Simulation summary

ScHf3Al8 [Cm], Ga substituting for Al (site 2 of 4), 1 in 24
functional: HISS
electronic DOS in a window of about ±0.4 eV centered on the Fermi energy: 0.260 states/eV per atom

Ti6PtTe2 [P-62m], neutral Te vacancy, 27-atom cell
functional: optB88-vdW
electronic DOS in a window of about ±0.4 eV centered on the Fermi energy: 1.095 states/eV per atom

Ni2Co2TaZr7 [Cmm2, No. 35]
functional: GGA-PBEsol
electronic DOS in a window of about ±0.4 eV centered on the Fermi energy: 1.119 states/eV per atom
alloy formation enthalpy from the Cmme parent compounds Ta4CoNi and Zr4CoNi: 10.16 meV per atom

Ni3Pt2Fe4Mn [P4mm, No. 99], Cu dopant on a Ni site (site 3 of 3), x_Cu = 16.7%
functional: GGA-PBEsol
electronic DOS in a window of about ±0.4 eV centered on the Fermi energy: 0.888 states/eV per atom
spin polarization near E_F: -33.98 %
total spin magnetic moment of the cell: 33.42 μ_B
largest single-site spin moment (m_max): 3.288 μ_B